Q: What does r²SCAN+U give for Mg7FeSi4O16 (space group P-1)?
A: The stiffness matrix element C44 is 67.4 GPa, the stiffness matrix element C55 is 81.6 GPa, the stiffness matrix element C66 is 75.9 GPa, the stiffness matrix element C14 is 0.4 GPa, the stiffness matrix element C15 is 0.6 GPa and the stiffness matrix element C16 is 0.7 GPa.